Ca$_2$CdS$_3$ (space group Immm); r2SCAN+rVV10; volume of the unit cell: 262.9 Å³; number of atoms in the cell: 12
B1 AlN; mBEEF; volume of the unit cell (8 atoms): 64.98 Å³; volume per atom: 8.123 Å³
RaCr$_2$Bi$_2$ (space group I4/mmm); GGA-PBEsol; volume of the unit cell: 281.0 Å³; number of formula units Z: 2
TiGaN$_2$ (space group R3m); r²SCAN; volume of the unit cell (hexagonal axes, Z = 6): 282.0 Å³